First-principles data

Calculations on AuN2Te (P-1) with BEEF-vdW yield a unit-cell volume of 240.1 Å³ and a number of atoms in the cell of 8.